Calculated properties

optB88-vdW gives tetragonal TaAuCu (space group #129) a calculated band gap of 0.00 eV. r2SCAN+U gives orthorhombic BaMnO(BO$_{3}$) (space group #62) a calculated band gap of 1.98 eV. optPBE-vdW predicts that Ru4PtCu3Al8 (space group Amm2) has a calculated band gap of 0.00 eV. hybrid DFT (HSE06) predicts that cubic Na$_{4}$Al$_{4}$Ge$_{12}$Si$_{7}$ (space group #217) has a calculated band gap of 0.85 eV. DFT (r2SCAN) predicts that Ra2AcIrO6 (space group C2/m) has a calculated band gap of 0.00 eV. hybrid DFT (HSE06) gives monoclinic Mg$_{5}$CdS$_{6}$ (space group #8) a calculated band gap of 3.97 eV. DFT (r2SCAN) gives orthorhombic InGa$_{2}$Sn (space group #59) a calculated band gap of 0.00 eV. G0W0 with spin-orbit coupling predicts that tetragonal Ga$_{4}$SnSb$_{2}$Te (space group #121) has a calculated band gap of 0.42 eV.